Mn6V2O11 (P-1)
functional: r2SCAN+U
cell volume: 273.2 Å³
number of atoms in the cell: 19
volume per atom: 14.38 Å³

Ni₃Li₅N₃ (P6̄2m)
functional: r²SCAN
volume of the conventional unit cell: 125.1 Å³
number of atoms in the cell: 11
volume per atom: 11.37 Å³

Ti₃Nb₂ZrGe₂Si (Amm2)
functional: GGA-PBEsol
cell volume: 294.5 Å³
number of formula units Z: 2

Ge₃C₅ (Cm)
functional: GFN1-xTB (tight binding)
volume of the conventional unit cell (16 atoms): 168.1 Å³

ordered Cd₀.₂₅Zn₀.₇₅InGeN₃ (P1)
functional: r²SCAN
unit cell volume: 311.8 Å³
number of atoms in the cell: 24

C₁₄H₂₈N₂O₄ (P1̄)
functional: r2SCAN+rVV10
unit cell volume (Z = 1): 381.1 Å³

KHBr₂ (I4/mcm)
functional: SevenNet-0 (machine-learned potential)
cell volume V (16 atoms): 484.8 Å³

Ba2YGaTe5 (Cmc21)
functional: B3LYP
cell volume: 1389 Å³
number of formula units Z: 4
volume per atom: 38.59 Å³

CdAsP (I2₁2₁2₁)
functional: LDA
conventional cell volume (12 atoms): 271.4 Å³
volume per atom: 22.62 Å³

ZrAuSn2 (P4/mmm)
functional: PET-MAD-S 1.6 (machine-learned potential)
unit cell volume: 84.46 Å³
number of formula units Z: 1

RuV₈ (I4/mmm)
functional: GGA-PBEsol
cell volume V: 232.3 Å³
number of formula units Z: 2
volume per atom: 12.90 Å³

CdCuAgSiS₄ (I4̄)
functional: HSE06+D3
unit cell volume: 319.4 Å³
number of formula units Z: 2

RhMnHfGe (F4̄3m)
functional: HSE
unit cell volume: 230.6 Å³
number of formula units Z: 4

InAl3P4 (P-43m)
functional: r²SCAN
unit cell volume: 173.8 Å³
number of formula units Z: 1

AgMo₃ (Pm3̄m)
functional: r²SCAN
volume of the unit cell: 62.81 Å³
number of formula units Z: 1

In₂Sc₃YN₆ (P3m1)
functional: r²SCAN
unit cell volume (Z = 1): 147.9 Å³
volume per atom: 12.32 Å³

Ni2AlP (P21/c)
functional: r²SCAN
cell volume: 195.2 Å³
number of atoms in the cell: 16

MoNb₂Ta₃ (Cmmm)
functional: GGA-PBEsol
unit-cell volume (12 atoms): 205.2 Å³
volume per atom: 17.10 Å³

Nd₂B₅ (C2/c)
functional: r²SCAN
volume of the unit cell (56 atoms): 766.1 Å³

AgRh₄Mg₅ (P4/mmm)
functional: r²SCAN
unit cell volume (Z = 1): 153.4 Å³

AlIn₄P₃Sb₂ (Cm)
functional: PET-MAD-S 1.6 (machine-learned potential)
volume of the conventional unit cell: 560.7 Å³
number of formula units Z: 2
volume per atom: 28.04 Å³

cubic Na3PSe4 (I-43m)
functional: GGA-PBEsol
conventional cell volume: 379.0 Å³
number of atoms in the cell: 16
volume per atom: 23.68 Å³

MnPtCaSi₂ (I4̄m2)
functional: HSE
volume of the conventional unit cell (Z = 2): 175.9 Å³

SnS₂ (I4̄2d)
functional: LDA
unit cell volume: 301.9 Å³
number of formula units Z: 4

MgTi3O6 (R-3)
functional: r2SCAN+U
unit cell volume (hexagonal axes, Z = 3): 325.8 Å³
volume per atom: 10.86 Å³

MgLa2Pt2Al3 (Cm)
functional: r²SCAN
cell volume: 349.0 Å³
number of atoms in the cell: 16

Pt4Cd2InGa (P4/mmm)
functional: PET-MAD-S 1.6 (machine-learned potential)
unit-cell volume: 266.2 Å³
number of formula units Z: 2

hcp Nb
functional: GGA-PBE
volume of the unit cell: 37.55 Å³
number of atoms in the cell: 2

Ti3GaC2 (P63/mmc)
functional: GGA-PBEsol
conventional cell volume: 146.8 Å³
number of formula units Z: 2
volume per atom: 12.23 Å³

SrCu2NiF8 (P2/m)
functional: MACE-MPA-0 (machine-learned potential)
remark: not the ground state; doubtful
unit cell volume (Z = 1): 162.8 Å³

Zr₂BaPbO₆ (P4/mmm)
functional: GGA-PBEsol
volume of the unit cell: 144.7 Å³
number of atoms in the cell: 10
volume per atom: 14.47 Å³

Cd₃FeSm₈ (P6₃mc)
functional: GGA-PBE
conventional cell volume: 686.2 Å³
number of formula units Z: 2